cesium sodium calcium fluoride Cs₂NaCaF₆ (Fm3̄m)
functional: r2SCAN
ΔE_hull: 75 meV/atom
atomisation energy per atom: 3.98 eV atom⁻¹
Fermi-level density of states: 1.39 per eV per atom
γ_band: 32.7 mJ/(mol K²)
density ρ: 4.00 g/cm³

YSc(BO₃)₂ (R3̄)
functional: r2SCAN
molar heat capacity at constant volume at 50 K: 19 J/(mol K)
molar heat capacity at constant volume at 100 K: 61 J/(mol K)
molar heat capacity at constant volume at 200 K: 122 J/(mol K)
molar heat capacity at constant volume at 298 K: 159 J/(mol K)
molar heat capacity at constant volume at 600 K: 212 J/(mol K)
molar heat capacity at constant volume at 1000 K: 234 J/(mol K)